At the PBEsol+DMFT level, TiFe$_2$Al (space group #123) shows a Sommerfeld coefficient γ of 16.260 mJ/(mol K²).
According to DFT-r2SCAN, Zr$_3$Rh$_3$Zn$_2$ (space group #193) has an E above hull of 99 meV atom⁻¹, an E$_{coh}$ per atom of 5.21 eV atom⁻¹, a total DOS at the Fermi energy of 0.69 per eV per atom, an unrenormalized Sommerfeld coefficient γ$_0$ of 12.96 mJ/(mol K²) and a density ρ of 8.66 g/cc.